{"compound": "Lu2SiGeS2", "space_group": "P-4m2", "method": "hybrid DFT (HSE06)", "conventional cell volume (6 atoms) [Å³]": 116.3, "volume per atom [Å³]": 19.38}
{"compound": "LiCl", "space_group": "F-43m", "method": "DFT (r2SCAN)", "cell volume (Z = 4) [Å³]": 163.4}
{"compound": "ScAlO₃", "space_group": "Pnma", "method": "DFT (r2SCAN)", "cell volume [Å³]": 224.2, "number of formula units Z": 4}
{"compound": "CsCo2Se2", "space_group": "I4/mmm", "method": "DFT (r2SCAN)", "unit-cell volume [Å³]": 233.7, "number of atoms in the cell": 10}
{"compound": "MnInNO", "space_group": "Pmc2₁", "method": "MACE-MPA-0 (machine-learned potential)", "remark": "not the ground state", "cell volume V (8 atoms) [Å³]": 123.3}
{"compound": "TaNbB2", "space_group": "Pm", "method": "DFT (PBEsol)", "volume of the conventional unit cell [Å³]": 44.58, "number of atoms in the cell": 4}
{"compound": "HfSnO₄", "space_group": "Cmmm", "method": "SevenNet-0+D3(BJ) (machine-learned potential)", "conventional cell volume [Å³]": 149.6, "number of atoms in the cell": 12, "volume per atom [Å³]": 12.46}
{"compound": "VMoPt8", "space_group": "P4/m", "method": "DFT (PBEsol)", "unit cell volume (Z = 1) [Å³]": 147.4}
{"compound": "β-NbPt₃", "method": "r²SCAN-L", "cell volume V [Å³]": 255.4, "number of formula units Z": 4}
{"compound": "CsTiO₆I", "space_group": "P312", "method": "DFT (PBEsol)", "cell volume [Å³]": 156.1, "number of atoms in the cell": 9}
{"compound": "SrHfO₃", "space_group": "P6₃/mmc", "method": "PET-OMat-S (machine-learned potential)", "unit cell volume [Å³]": 442.4, "number of atoms in the cell": 30}
{"compound": "Ca₄AgCuN₂", "space_group": "Amm2", "method": "DFT (PBEsol)", "conventional cell volume (16 atoms) [Å³]": 305.4}
{"compound": "V₆CrRu₅", "space_group": "Immm", "method": "PET-OMat-S (machine-learned potential)", "cell volume V [Å³]": 320.2, "number of formula units Z": 2}
{"compound": "Co₃Pt₇", "space_group": "C2/m", "method": "MACE-MPA-0 (machine-learned potential)", "volume of the conventional unit cell (Z = 2) [Å³]": 289.6}
{"compound": "Mn₄Pt₅Ni₇", "space_group": "Cmm2", "method": "DFT (r2SCAN)", "volume of the unit cell (Z = 2) [Å³]": 413.2}
{"compound": "hexagonal Mn₃Ge", "method": "DFT (r2SCAN)", "unit cell volume (Z = 2) [Å³]": 109.3}